Calculated properties

| crystal | symmetry | case | theory | remark | result |
|---|---|---|---|---|---|
| CsCaScBr6 | P312 | - | HSE06 | - | calculated band gap 4.93 eV |
| CH3NH3F | R3m | - | r²SCAN+rVV10 | - | root-mean-square displacement of carbon along the c axis at 298 K 0.186 Å; rms vibrational amplitude of carbon in a direction perpendicular to c at 298 K 0.224 Å; root-mean-square displacement of hydrogen along the c axis at 298 K 0.235 Å; rms vibrational amplitude of hydrogen in a direction perpendicular to c at 298 K 0.258 Å; root-mean-square displacement of nitrogen along the c axis at 298 K 0.186 Å; rms vibrational amplitude of nitrogen in a direction perpendicular to c at 298 K 0.160 Å |
| Ag2CdGeTe2Se2 | Fmm2 | free carriers (electrons) | r²SCAN+SOC | The undoped crystal's own electrons and holes change the coefficient by 10 μV/K or more up to 10¹⁸ per cm³ at 300 K, up to 10¹⁹ at 600 K and up to 10¹⁹ at 900 K, and the second set's often at heavier doping and lower temperature too. Those values hang on the gap, and on giving electrons and holes the same relaxation time. r2SCAN usually makes a gap too narrow. HSE06 gives these bands a gap of 0.41 eV | peak thermoelectric power factor per relaxation time at room temperature 2.8 ×10¹⁰ W/(m K² s); peak thermoelectric power factor per relaxation time at 600 K 10 ×10¹⁰ W/(m K² s); peak thermoelectric power factor per relaxation time at 900 K 20 ×10¹⁰ W/(m K² s) |
| LuNiF6 | C2/m | - | r²SCAN+U | - | E_above_hull 70 meV/atom; theoretical density 4.99 g cm⁻³ |
| YNb2Ni9 | R-3m | - | r²SCAN | - | cell volume per atom 12.9 Å^3/atom |
| Mg2NbIr3 | Cmmm | 193Ir Mössbauer spectrum | r²SCAN | - | average isomer shift relative to Ir metal 0.37 mm/s |
| wurtzite-kesterite Ag2ZnSiS4 | - | (010) facet, terminated by S over AgZnS, from the bulk band edges | HSE06 | - | conduction band minimum below the vacuum level 3.72 eV |
| Pd12InSn3 | P4/mmm | - | r²SCAN | - | Sn 5s electron count per atom (filled states) 1.4; centre of gravity of the occupied Sn 5s states with respect to the Fermi energy -7.48 eV; Sn 5p electron count per atom (filled states) 2.4; centre of gravity of the occupied Sn 5p states with respect to the Fermi energy -4.17 eV |